GGA-PBE gives orthorhombic K2PdAs2 (Cmcm, orthorhombic) a unit-cell volume of 583.2 Å³ and a number of atoms in the cell of 20. PET-MAD-S 1.6 (machine-learned potential) gives In2O3 (Pbca) a unit cell volume (40 atoms) of 500.6 Å³.